Computed values

r2SCAN run on La2IrAu (R-3m, #166) finished: shear modulus μ = 26.0 GPa, E = 68.9 GPa, Poisson's ratio σ = 0.32, crystallographic density D_x = 9.89 g/cc, bulk modulus B = 65.0 GPa, A_U = 0.85
r2SCAN+rVV10 run on CuTiO2(TeO3) (Pna21) finished: crystallographic density D_x = 5.66 g/cc, energy relative to competing phases = 48 meV per atom, cohesive energy (E_coh) = 5.08 eV atom⁻¹
r2SCAN run on SrLaMgRuO6 (Pc) finished: Pugh's ductility index (B/G) = 1.89, longitudinal elastic wave velocity (v_l) = 6.46 km/s, shear wave velocity = 3.60 km/s, mean sound velocity v_m = 4.01 km/s, T_D = 518 K, minimum lattice contribution to the thermal conductivity = 1.4 W/m-K
r2SCAN run on K3Na2LiTeO6 (Cc, #9) (remark: signs depend on the cell's orientation) finished: piezoelectric constant d11 = -2.8 pC/N, piezoelectric constant d12 = -0.3 pC/N, piezoelectric constant d13 = 1.1 pC/N, piezoelectric constant d15 = 1.2 pC/N, piezoelectric constant d24 = -4.5 pC/N, piezoelectric constant d26 = -7.0 pC/N
LDA run on Ba2Mg6Si2Ge (Imm2, #44) (remark: doubtful: it includes the strain energy of another functional's geometry) finished: E_f = -0.32 eV atom⁻¹
r2SCAN+rVV10 with HSE06 band edges run on R-3c Al2O3(01-12) on Fm-3m K2SnCl6(100) finished: hole barrier from Al2O3 into K2SnCl6 = 1.69 eV, electron barrier from K2SnCl6 into Al2O3 = 6.19 eV
r2SCAN run on β-YSF (remark: has imaginary modes) finished: optical permittivity ε_opt = 4.36, index of refraction = 2.09, birefringence = 0.010, reflectance in the transparent region below the gap = 0.124, electronic contribution to the polarizability = 7.48 Å³ per formula unit, frequency of the highest polar LO mode = 496 cm^-1
r2SCAN run on inverse Heusler Mn2RuSn (F-43m, #216), -0.5% isotropic strain within the (111) plane finished: minimum optical phonon frequency ω_min at the Γ point (imaginary modes negative) = 146.8 cm^-1